{"compound": "barium silicofluoride", "space_group": "R-3, #148", "method": "r2SCAN+D3(BJ)-ATM", "static dielectric constant": 9.2}
{"compound": "ZnGa2GeN4", "space_group": "Pmn21, #31", "method": "DFT-r2SCAN", "static dielectric constant": 10.0}
{"compound": "Ge8Te7Se", "space_group": "R3m, #160", "method": "r2SCAN and r2SCAN+rVV10", "static dielectric constant": 80.1}
{"compound": "bismuth triselenide", "space_group": "R-3c, #167", "system": "on the lattice of Bi2S3", "measured": "unstrained Bi2Se3 (R-3m): static permittivity 113 (in the basal plane)", "method": "DFT-PBEsol", "remark": "doubtful", "static dielectric constant": 42.0}
{"compound": "BaScGeF", "space_group": "P4/nmm", "system": "+2% biaxial strain in the (110) plane, other dimensions held", "method": "DFT-r2SCAN", "remark": "doubtful", "static dielectric constant": 20.5}
{"compound": "YBiO4", "space_group": "P2/c, #13", "method": "DFT-r2SCAN", "static dielectric constant": 23.1}
{"compound": "GeSi7C8", "space_group": "P-4m2", "method": "DFT-PBEsol", "remark": "doubtful", "static dielectric constant": 10.5}
{"compound": "BaLaAgSeS2", "space_group": "Cmcm, #63", "method": "r2SCAN and r2SCAN+rVV10", "static dielectric constant": 14.9}